Computed values

Within HSE06, RbCuSi2 (P42/mmc) (remark: doubtful: two programs disagree under PBEsol) is found to have a volume of 45 Å³ per atom.